Crystal  Symmetry  Theory  Remark  Energy of mixing from NaFe2BiO6 and NaTi2BiO6 in the R3 structure [meV/atom]
NaTiFeBiO6  R3  DFT-r2SCAN  doubtful: the cell and its end members may not have kept one structure  44.09